formula	space group	functional	result
ordered Ba0.75Sr2.25AlO4F	P422	r²SCAN	11 component of the elastic stiffness tensor in Voigt notation 163 GPa; 12 component of the elastic stiffness tensor in Voigt notation 60.1 GPa; 13 component of the elastic stiffness tensor in Voigt notation 62.6 GPa; 33 component of the elastic stiffness tensor in Voigt notation 205 GPa; 44 component of the elastic stiffness tensor in Voigt notation 68.2 GPa; 66 component of the elastic stiffness tensor in Voigt notation 57.2 GPa
C3H6KO7P	P212121	r²SCAN+rVV10	potassium electric field gradient (Vzz) -2.09 ×10²¹ V/m²; asymmetry parameter η of the K EFG tensor 0.52; magnitude of the K quadrupole coupling constant 3.05 MHz; highest NQR transition frequency for K 1.59 MHz; phosphorus electric field gradient (Vzz) 4.79 ×10²¹ V/m²; asymmetry parameter η of the P EFG tensor 1